First-principles data

r²SCAN gives Sc2Ti2O7(010) surface (space group C2/m, no. 12) (outermost layer Sc, subsurface 2 O) a surface energy of 1.4 J/m2. r²SCAN gives Ba2YPtO6 (space group Fm-3m, no. 225) a computed band gap of 0.0 eV. TM gives Mo4GaTe4Se4 (space group F-43m, no. 216) a density of states within about 0.4 eV of the Fermi level of 0.573 states/eV per atom. r²SCAN gives CaPtIn2(100) surface (space group Cmcm, no. 63) (outermost layer CaPtIn2, subsurface CaPtIn2) an outer atoms move out from slab middle (Ca) of -0.12 Å, an outer atoms move out from slab middle (Pt) of -0.17 Å and an outer atoms move out from slab middle (In) of 0.07 Å. r²SCAN + SOC gives n-type conduction in AgMgInSe3 (space group Cm, no. 8) (remark: The undoped crystal's own electrons and holes change the coefficient by 10 μV/K or more up to 10¹⁸ per cm³ at 900 K, and the second set's often at heavier doping and lower temperature too. Those values hang on the gap, and on giving electrons and holes the same relaxation time. r2SCAN usually makes a gap too narrow. HSE06 gives these bands a gap of 1.21 eV) a Seebeck coefficient at 300 K (doping 1e+18 per cm³) of -244 μV/K, a Seebeck coefficient at 300 K (doping 1e+19 per cm³) of -90 μV/K and a Seebeck coefficient at 300 K (doping 1e+20 per cm³) of -26 μV/K. r²SCAN predicts that RbCe2(PO4)3 (space group R-3c) has a volume of 17 Å³/atom. r²SCAN+rVV10 predicts that rhombohedral La4Ti3O12(01-12) on cubic Si(110), lattice match 2 has a work of separation of 1.26 J/m², a shortest distance across of 1.66 Å and an interface dipole of -3.18 eV. r²SCAN gives SrAl (space group Cmcm, no. 63) a mean Bader basin volume (Sr) of 24.4 Å³ and a mean Bader basin volume (Al) of 43.4 Å³. r²SCAN with the gap of G0W0 from r²SCAN, with independent particles predicts that CsCaInS3 (space group Cmcm, no. 63) (gap: G0W0, wavelength: 193, period: 100, width: 30, height: 150) has a film's refractive index n at 193 nm of 2.85 and a film's extinction coefficient k at 193 nm of 0.93. r²SCAN+rVV10 predicts that a-Ta23.5Ti5.9O70.6 (remark: a learned potential made the glass) has a Cahill-Pohl minimum thermal conductivity at 300 K of 0.80 W/(m K), a Cahill-Pohl minimum thermal conductivity at high temperature of 0.87 W/(m K), a longitudinal speed of sound of 4.21 km/s and a transverse speed of sound of 2.37 km/s. r²SCAN gives Cu2Cr3TiSe8 (space group R-3m, no. 166) a states at the Fermi level of 0.31 per eV per atom. HSE06+D3(BJ) predicts that an ultrathin sheet of WMoS3Se (space group C2/m, no. 12) (3L) has a computed band gap of 1.5 eV. r²SCAN with HSE06 band edges gives indium at the zirconium position in m-ZrO2 (under the most favorable growth conditions for the defect) (remark: further charges may be stable) a formation energy with Fermi level at valence band top (charge -1) of 3.01 eV. r²SCAN predicts that CuAuIn2S4 (space group Fmm2) (at 300 K) has a frequency below which heat is carried (50%) of 31 cm-1 and a frequency below which heat is carried (90%) of 70 cm-1. r²SCAN+rVV10 gives Ba2ZnSbTe5 (space group Cmc2_1, no. 36) a states at Fermi level with spin-orbit coupling of 0.22 per eV per atom. r²SCAN gives TbPd5Ga2 (space group I4/mmm, no. 139) a bulk modulus of 148 GPa. r²SCAN+rVV10 gives TaNiS5 (space group Cmcm) an absorption of a small sphere in water (400 to 700 nm) of 19 μm²/μm³ and an absorption of a small sphere in water (700 to 1350 nm) of 5.7 μm²/μm³. HSE06 + SOC predicts that positive charge carriers (holes) in RbBS2 (space group R-3c, no. 167) has a Seebeck coefficient at 900 K (doping 1e+18 per cm³) of 716 μV/K, a Seebeck coefficient at 900 K (doping 1e+19 per cm³) of 518 μV/K, a Seebeck coefficient at 900 K (doping 1e+20 per cm³) of 322 μV/K and a Seebeck coefficient at 900 K (doping 1e+21 per cm³) of 136 μV/K. r²SCAN + SOC gives Co2TiGe (space group Fm-3m) an orbital moments (spins along a, Co) of 0.028 μB and an orbital moments (spins along a, Ti) of -0.010 μB. r²SCAN+U predicts that Li3Fe(CO3)(PO4) (space group P21/m) has an electron density of states mass of 27 m_e, an effective density of conduction states at 300 K of 3.5e+21 per cm³, a distance to the next conduction band of its spin of 0.00 eV, a hole mass of 9.3 m_e, a hole density of states mass of 13 m_e and an effective density of valence states at 300 K of 1.2e+21 per cm³. r²SCAN predicts that Sr5Al2F16 (space group Ccce) has a gap slope with pressure of 78.3 meV/GPa, a computed gap slope with log volume of -5.37 eV, a computed least direct gap slope with log volume of -5.37 eV and a hydrostatic bulk modulus of 68.5 GPa. r²SCAN predicts that V6CoRh (space group Pm-3) has a computed band gap of 0.0 eV. optB88-vdW predicts that Ca3ZnAl3Ge2 (space group P-62m, no. 189) (remark: doubtful: it includes the strain energy of another functional's geometry) has an energy of formation of -0.5 eV/atom. r²SCAN gives YRhPdZn (space group F-43m) a volume of 17 Å³/atom. PET-OMAD-S (machine-learned potential) predicts that carbon at the boron position in Mg2B (space group C2/m, no. 12) (substituted fraction x = 1/18) has a substitution energy of 0.7 eV. r²SCAN+rVV10 predicts that Li4Y3NpTe8 (space group R-3m, no. 166) has a cohesive energy of 4.25 eV/atom, a density of 5.60 g/cm³ and a formation energy with spin-orbit coupling of -1.430 eV/atom. r²SCAN predicts that MgZrRh (space group Pnma, no. 62) has a colour CIELAB (L*) of 78, a colour CIELAB (a*) of 0.00, a colour CIELAB (b*) of 2 and a colour CIELAB (C*) of 2. r²SCAN predicts that Sc2RuAl4Ge2 (space group I4/mmm) has an absorption of a small sphere in water (400 to 700 nm) of 13 μm²/μm³ and an absorption of a small sphere in water (700 to 1350 nm) of 6.5 μm²/μm³. r²SCAN gives ZnGeF6 (space group P-31c, no. 163) (T/K = 600) a lattice thermal conductivity (a) of 2.3 W/(m K), a lattice thermal conductivity (b) of 2.3 W/(m K) and a lattice thermal conductivity (c) of 3.1 W/(m K). PET-OMat-S+D3(BJ) (machine-learned potential) predicts that TeSe2 (space group C2, no. 5) (uniaxial strain ε = -3% along [010]) (remark: doubtful: it relaxed to a cell whose proportions differ from the given one's by over 8%) has a lowest optical phonon at the zone centre (negative if imaginary) of 64.01 cm⁻¹. r²SCAN + SOC predicts that rock salt PbTe (space group Fm-3m, no. 225) (remark: The undoped crystal's own electrons and holes change the coefficient by 10 μV/K or more up to 10¹⁸ per cm³ at 300 K, up to 10¹⁹ at 600 K and up to 10²⁰ at 900 K, and the second set's often at heavier doping and lower temperature too. Those values hang on the gap, and on giving electrons and holes the same relaxation time. r2SCAN usually makes a gap too narrow. HSE06 gives these bands a gap of 0.20 eV) has a undoped Seebeck coefficient with scattering by density of states (300 K) of -85 μV/K, a undoped Seebeck coefficient with scattering by density of states (600 K) of -88 μV/K and a undoped Seebeck coefficient with scattering by density of states (900 K) of -72 μV/K. r²SCAN+rVV10 with HSE06 band edges predicts that mercury on the zinc site in HgZn3Se4 (space group Pmn2_1, no. 31) (4b site (0.25, 0.34, 0.49), under growth conditions most favorable to the defect) has a formation energy with Fermi level at valence band top (charge 0) of 0.16 eV.